PBEsol gives InGaB2N4 [Amm2] a lowest optical phonon at the zone centre (negative if imaginary) of 119.1 cm⁻¹, a mean electronic relative permittivity of 6.417 and a long-wavelength refractive index (mean over directions) of 2.533.
r2SCAN predicts that CuGa2Se4 [P-42m] has a quadrupole coupling size (Ga) of 3.09 MHz, a highest NQR line (Ga) of 1.56 MHz, a field gradient Vzz (Se) of -12.9 ×10²¹ V/m² and a field gradient's asymmetry (Se) of 0.81.
r2SCAN gives Y3PdPt2Sn3 [P-62m] a field gradient Vzz (Y) of 4.12 ×10²¹ V/m², a field gradient's asymmetry (Y) of 0.66, a field gradient Vzz (Pd) of 1.13 ×10²¹ V/m², a field gradient's asymmetry (Pd) of 0.00, a quadrupole coupling size (Pd) of 18.1 MHz and a highest NQR line (Pd) of 5.42 MHz.
r²SCAN with spin–orbit coupling predicts that MgScGaO4 [Imma] has a r2SCAN gap with the coupling of 3.63 eV.
HSE06 gives ordered Sn0.25Si0.125Ge0.625 [Cm] an energy of mixing from SnSi3 and SnGe3 in the Cm structure of -0.904 meV/atom.
r2SCAN gives La7Pt5In6Ge3 [P-6] a states at the Fermi level per eV per atom of its element (Ge 4p) of 0.19.
r2SCAN gives Li2YPO [P4/mmm] a hole mass (in the ab plane) of 0.12 m_e.
r²SCAN+rVV10 gives Ba4PtP [P2/m] a cohesive energy of 3.90 eV/atom, a density of 4.52 g/cm³ and a formation energy with spin-orbit coupling of -0.782 eV/atom.
r²SCAN+U+rVV10 predicts that MgMnIn2Br6 [P-1] has an electron mass (at 3° from [110]) of 0.33 m_e, an electron mass (at 18° from [1−10]) of 0.46 m_e and an electron mass (at 18° from the normal to the ab plane) of 0.61 m_e.
HSE06 gives Ba2ZnSeO6 [Fm-3m] a theoretical band gap of 1.22 eV.
r²SCAN+rVV10 gives Sr2TeAt2 [P-3m1] an energy above hull of 2 meV/atom, a density of 5.51 g/cm³ and a formation energy with spin-orbit coupling of -1.723 eV/atom.
PBEsol gives SrCa3Hf4Sb8 [R-3m] an energy of formation of -0.74 eV per atom.
r²SCAN with HSE06 band edges gives Hf vacancy in rutile HfO2 [P42/mnm] (remark: further charges may be stable) a zero phonon line (electron capture at charge +1) of 4.32 eV, a relaxation energy (electron capture at charge +1) of 3.80 eV, a mean phonon energy (electron capture at charge +1) of 36 meV, a lower bound on the Huang Rhys factor (electron capture at charge +1) of 104.3 and a classical barrier to nonradiative capture (electron capture at charge +1) of 0.02 eV.
r2SCAN predicts that LaAlN2 [P21/c] has a theoretical band gap of 2.87 eV.
r²SCAN+rVV10 gives TlAm2Cl6 [P-31m] a states at Fermi level with spin-orbit coupling of 1.17 per eV per atom.
r²SCAN with spin–orbit coupling predicts that CuScOSe [P4/nmm] has a undoped conductivity over relaxation time (a, 900 K) of 0.0038 ×10¹⁸ per Ω m s and a undoped conductivity over relaxation time (c, 900 K) of 0.0023 ×10¹⁸ per Ω m s.
r2SCAN gives Sr2NiAgP2 [P-6m2] a nearest neighbours (Ag–P) of 2.40 Å, a nearest neighbours (Ni–P) of 2.40 Å and a nearest neighbours (Sr–Ni) of 3.17 Å.
r²SCAN+U predicts that Cs3SrPu2O9 [Cm] has a field gradient Vzz (Sr) of -1.68 ×10²¹ V/m², a field gradient's asymmetry (Sr) of 0.65, a quadrupole coupling size (Sr) of 12.4 MHz and a highest NQR line (Sr) of 1.99 MHz.
r²SCAN+rVV10 predicts that Ba3Cd2Sb4 [C2/m] has a colour CIELAB (L*) of 72, a colour CIELAB (a*) of -1, a colour CIELAB (b*) of 0.00 and a colour CIELAB (C*) of 1.
r2SCAN predicts that ordered GaP0.75As0.25 [R3m] has a lattice constant a of 3.892 Å, a lattice constant c of 38.15 Å, a density of 4.447 g/cm³ and a mean distance to the nearest neighbour of 2.369 Å.
r2SCAN gives Na3In2RhO6 [C2/m] a hole mass (at 4° from a) of 3.8 m_e, a hole mass (along b) of 6.3 m_e and a hole mass (at 4° from the normal to the ab plane) of 11 m_e.
PBEsol gives La2W4SiGe3C2 [I4mm] (+1.6% uniaxial strain along [110]) a density of states within about 0.4 eV of the Fermi level of 0.453 states/eV per atom, an energy relative to the unstrained cell of 4.877 meV/atom and a uniaxial stress, positive in tension of 5.882 GPa.
r²SCAN+rVV10 gives RbAuS [Cmcm] (at T = 300 K) a lattice thermal conductivity (a) of 1.7 W/(m K), a lattice thermal conductivity (b) of 0.83 W/(m K) and a lattice thermal conductivity (c) of 1.4 W/(m K).
r2SCAN gives Gd3AgSnS7 [P63] a mean Bader basin volume (Ag) of 17.8 Å³, a mean Bader basin volume (Gd) of 16.9 Å³, a mean Bader basin volume (Sn) of 16.1 Å³ and a mean Bader basin volume (S) of 25.7 Å³.